{"formula": "orthorhombic perovskite SrZrO₃", "sg": "No. 62", "xc": "PBEsol", "unit cell volume [Å³]": 274.3, "number of formula units Z": 4}
{"formula": "tetragonal Cu₂NiAl₃", "sg": "No. 123", "xc": "PBEsol", "volume of the conventional unit cell [Å³]": 74.80, "number of atoms in the cell": 6}
{"formula": "orthorhombic K₂CuBi", "sg": "No. 63", "xc": "HSEsol", "conventional cell volume (Z = 4) [Å³]": 533.4, "volume per atom [Å³]": 33.34}
{"formula": "Cu8In", "sg": "I4/mmm", "xc": "r2SCAN+D3(BJ)", "cell volume V (Z = 2) [Å³]": 219.9}
{"formula": "CrRh2", "sg": "P63/mmc", "xc": "r2SCAN", "cell volume V [Å³]": 81.00, "number of formula units Z": 2}
{"formula": "monoclinic CdHgZn₂Te₄", "sg": "No. 8", "xc": "Stillinger-Weber (force field)", "unit cell volume [Å³]": 495.6, "number of formula units Z": 2}
{"formula": "Co3Cu", "sg": "P-3m1", "xc": "MEAM (force field)", "unit cell volume (8 atoms) [Å³]": 90.12, "volume per atom [Å³]": 11.27}
{"formula": "monoclinic NiAgCu₃Al₂", "sg": "No. 8", "xc": "PBEsol", "unit-cell volume (14 atoms) [Å³]": 177.6}
{"formula": "cubic TaNb₅", "sg": "No. 216", "xc": "MACE-MPA-0 (machine-learned potential)", "conventional cell volume [Å³]": 452.8, "number of formula units Z": 4}
{"formula": "orthorhombic Cs₃KSc₄Te₈", "sg": "No. 44", "xc": "r2SCAN", "volume of the unit cell [Å³]": 1136, "number of atoms in the cell": 32, "volume per atom [Å³]": 35.51}
{"formula": "CuFeS2", "sg": "I-42d", "xc": "r2SCAN+D3", "remark": "D3 may have made this false", "volume of the conventional unit cell (Z = 4) [Å³]": 282.7}
{"formula": "cubic MoRhCoCu", "sg": "No. 216", "xc": "r2SCAN-L", "remark": "not the ground state", "volume of the unit cell [Å³]": 211.7, "number of formula units Z": 4, "volume per atom [Å³]": 13.23}
{"formula": "tetragonal CrAm₂O₄", "sg": "No. 139", "xc": "r2SCAN+U", "unit-cell volume (14 atoms) [Å³]": 181.0, "volume per atom [Å³]": 12.93}
{"formula": "ZrWAl6", "sg": "P4/mmm", "xc": "r2SCAN", "unit-cell volume [Å³]": 127.9, "number of formula units Z": 1}
{"formula": "zinc-blende GaAs", "xc": "PBEsol", "volume of the conventional unit cell (8 atoms) [Å³]": 181.6}
{"formula": "rhombohedral InGaBi₂", "sg": "No. 160", "xc": "PBE", "unit cell volume (hexagonal axes) [Å³]": 446.5, "number of formula units Z": 3}
{"formula": "orthorhombic Cu₂SiS₃", "sg": "No. 44", "xc": "MS0", "conventional cell volume (Z = 2) [Å³]": 208.9}
{"formula": "hexagonal Co₅Al", "sg": "No. 189", "xc": "r2SCAN", "remark": "doubtful", "cell volume V [Å³]": 66.58, "number of atoms in the cell": 6, "volume per atom [Å³]": 11.10}
{"formula": "SrLaFeSnO6", "sg": "Pc", "xc": "r2SCAN+rVV10", "remark": "not the ground state", "cell volume V (Z = 2) [Å³]": 253.4}
{"formula": "orthorhombic TiVO₄", "sg": "No. 65", "xc": "PBEsol", "unit cell volume [Å³]": 120.4, "number of atoms in the cell": 12, "volume per atom [Å³]": 10.03}
{"formula": "tetragonal AgIn₄", "sg": "No. 139", "xc": "PBEsol", "cell volume (10 atoms) [Å³]": 232.0}
{"formula": "trigonal CSi₃", "sg": "No. 156", "xc": "PBE", "unit cell volume [Å³]": 59.32, "number of formula units Z": 1}
{"formula": "monoclinic AgBiCuF₆", "sg": "No. 15", "xc": "r2SCAN+U", "unit cell volume (Z = 4) [Å³]": 550.4}
{"formula": "antifluorite Na₂Te", "xc": "SevenNet-l3i5 (machine-learned potential)", "unit cell volume [Å³]": 397.4, "number of atoms in the cell": 12, "volume per atom [Å³]": 33.11}